compound & symmetry & functional & result \\
\hline
TbIG (Tb3Fe5O12) & - & HSEsol & C33 292 GPa; C44 80.4 GPa; C66 80.4 GPa \\
K9Sm3Si12O32F2 & No. 2 & DFT-r2SCAN & enthalpy of formation -3.02 eV atom⁻¹ \\